Q: What does r2SCAN+rVV10 give for the (01-12) surface of delafossite CuTaN2 in R-3m?
A: The surface energy is 1.12 J/m2.

Task: estimate the MACE-MPA-0 (machine-learned potential) result for the (10$\bar{1}$0) surface plane of tungsten mononitride (WN) in P6$_3$mc (thickness t = 7.5 Å).
Answer: surface energy 1.59 J/m2

Q: What does r2SCAN+D4 give for the (001) surface of AlOF in Pmmn?
A: The surface energy is 0.16 J/m2.

Task: estimate the GGA-PBEsol result for the (001) surface plane of AuPt$_3$ in C2/c (thickness t = 4.6 Å).
Answer: surface energy 1.62 J/m2

Task: estimate the r²SCAN result for the (001) surface plane of NiTaB$_2$ in Pnma (treated as non-magnetic).
Answer: surface energy 2.95 J/m2

Task: estimate the GGA-PBE result for the (001) surface plane of Cu$_4$Cs$_3$Se$_4$ in P2/m.
Answer: surface energy 0.19 J/m2

Q: What does GGA-PBE give for the (0001) surface plane of Ga$_6$Y$_2$K in P6/mmm (alternate slab termination)?
A: The surface energy is 0.41 J/m2.

Task: estimate the r²SCAN result for the (110) surface plane of LiPN$_2$ in I$\bar{4}$2d.
Answer: surface energy 2.08 J/m2

Q: What does GGA-PBEsol give for the (11-20) surface of HfZrNbN3 in P3m1 (6.3 Å film)?
A: The surface energy is 2.79 J/m2.

Task: estimate the PET-OMAD-S (machine-learned potential) result for the (11$\bar{2}$0) surface plane of Zn$_3$S$_2$Se in P3m1 (thickness t = 7.7 Å).
Answer: surface energy 0.44 J/m2

Q: What does r²SCAN give for the (411) surface of GeSi31 in I-43m?
A: The surface energy is 1.55 J/m2.

Task: estimate the r²SCAN result for the (101) surface plane of OsCaSi$_3$ in I4mm.
Answer: surface energy 1.25 J/m2

Q: What does GGA-PBE give for the (110) surface of FePt2Hg in P4/mmm (8.1 Å film)?
A: The surface energy is 1.28 J/m2.

Task: estimate the r²SCAN result for the (001) surface plane of AlRu$_2$La$_2$ in Immm.
Answer: surface energy 0.83 J/m2

Q: What does r²SCAN give for the (101) surface plane of ThCr2Si2-type Rh$_2$BaAs$_2$ (thickness t = 11.5 Å) (remark: doubtful: it includes the strain energy of another functional's geometry)?
A: The surface energy is 0.83 J/m2.

Task: estimate the PET-OMAD-S+D3(BJ) (machine-learned potential) result for the (001) surface plane of GaSc$_2$N$_3$ in I4/mmm (thickness t = 19.7 Å).
Answer: surface energy 1.73 J/m2

Q: What does GGA-PBE give for the (010) surface of TaWMo in Fmm2 (9.2 Å film)?
A: The surface energy is 2.78 J/m2.

Q: What does AM05 give for the (100) surface plane of NiPtGeSi in P2$_1$ (thickness t = 14.6 Å) (remark: doubtful: it includes the strain energy of another functional's geometry)?
A: The surface energy is 0.95 J/m2.

Q: What does r²SCAN give for the (11$\bar{2}$0) surface plane of Co$_5$Fe in P$\bar{6}$m2 (thickness t = 7.4 Å) (remark: doubtful: it includes the strain energy of another functional's geometry)?
A: The surface energy is 2.32 J/m2.

Task: estimate the PBEsol+D3(BJ) result for the (11$\bar{2}$0) surface plane of antimony arsenide (SbAs) in R3m (thickness t = 18.3 Å) (remark: doubtful: it includes the strain energy of another functional's geometry).
Answer: surface energy 0.97 J/m2

Q: What does r²SCAN give for the (10$\bar{1}$4) surface plane of YSrAsS in R3m?
A: The surface energy is 0.57 J/m2.

Task: estimate the MACE-MPA-0 (machine-learned potential) result for the (11-20) surface of Ga4P2AsSb in R3m (10.0 Å film).
Answer: surface energy 0.51 J/m2

Task: estimate the GGA-PBEsol result for the (11$\bar{2}$0) surface plane of Cd$_2$STe in R3m (thickness t = 8.9 Å) (remark: doubtful: it includes the strain energy of another functional's geometry).
Answer: surface energy 0.25 J/m2

Task: estimate the GGA-PBEsol result for the (100) surface of TiSiO4 in Cmmm (15.7 Å film) (remark: doubtful: it includes the strain energy of another functional's geometry).
Answer: surface energy 0.85 J/m2

Q: What does r²SCAN give for the (010) surface plane of NbTaCsS$_4$ in Cmm2?
A: The surface energy is 0.32 J/m2.

Q: What does GGA-PBE give for the (0001) surface plane of Rh$_{11}$Lu$_4$Cs$_2$ in P$\bar{3}$m1?
A: The surface energy is 0.01 J/m2.

Task: estimate the r²SCAN result for the (113) surface plane of Pd$_8$P in P4/nmm.
Answer: surface energy 1.54 J/m2

Task: estimate the GGA-PBE result for the (010) surface plane of Al$_2$In$_3$P$_3$As$_2$ in Cm (thickness t = 8.2 Å) (remark: doubtful: it includes the strain energy of another functional's geometry).
Answer: surface energy 0.62 J/m2

Q: What does MACE-MPA-0 (machine-learned potential) give for the (110) surface plane of CuNiSe$_2$S$_2$ in P2/m (thickness t = 5.8 Å)?
A: The surface energy is 0.17 J/m2.

Task: estimate the r²SCAN result for the (310) surface plane of Pt$_5$Si$_2$ in C2/c.
Answer: surface energy 1.51 J/m2

Q: What does r2SCAN+rVV10 give for the (10-12) surface of RaAuBi in P63/mmc?
A: The surface energy is 0.71 J/m2.

Task: estimate the r²SCAN result for the (10$\bar{1}$1) surface plane of Chevrel Mo$_6$MgS$_8$.
Answer: surface energy 0.40 J/m2